Task: estimate the r2SCAN result for CoNiPd$_2$As$_2$ (space group Ibam).
Answer: field gradient Vzz (Co) -0.86 ×10²¹ V/m², field gradient's asymmetry (Co) 0.01, quadrupole coupling size (Co) 8.76 MHz, highest NQR line (Co) 1.88 MHz, field gradient Vzz (Ni) -0.77 ×10²¹ V/m² and field gradient's asymmetry (Ni) 0.50